Calculated properties

When hexagonal WSTe (P-6m2) is calculated with rev-vdW-DF2, the unit cell volume is 262.7 Å³ and the number of formula units Z is 4. When hexagonal BiW3O9 (P6/mmm) is calculated with DFT (r2SCAN), the unit cell volume is 179.7 Å³, the number of atoms in the cell is 13 and the volume per atom is 13.82 Å³.